Calculated properties

rev-vdW-DF2 run on Ta2CTe2 (P-3c1) finished: net moment per formula unit = 0.00 μB
r2SCAN run on W2BiEuO9 (Pnma) finished: net moment m per formula unit = 6.00 Bohr magnetons
r2SCAN+D4 run on GeBi2Po2Te2 (R-3m) finished: total spin moment per formula unit = 0.00 μB
r2SCAN+rVV10 run on InSbSeS2 (R-3m) finished: magnetic moment = 0.00 μB/formula unit
HSE06 run on SmRhO3 (Pnma) (remark: other calculations of this phase find no net moment) finished: magnetic moment per formula unit = 5.0 μB
optB88-vdW run on Nb2SeS2 (P2_1/c) finished: magnetic moment = 0.00 μB per formula unit
r2SCAN+rVV10 run on Mg2SeBr2 (P-3m1) finished: magnetic moment = 0.00 μB per formula unit
r2SCAN+rVV10 run on PbSrTe2 (P4/mmm) finished: total magnetic moment = 0.00 μB/formula unit
WC run on FeCo2Ni4Au (Pmm2) (remark: another spin order may be lower) finished: net magnetic moment = 8.26 μB/formula unit
TPSS run on Cu2Co (P-3m1) finished: M_tot = 1.46 μB per formula unit
r2SCAN+U run on Mg3VO4 (P2/c) finished: net magnetic moment = 0.00 μB/formula unit
r2SCAN+U run on NiTlCs2O4 (I-4) finished: total magnetic moment per formula unit = 0.00 μB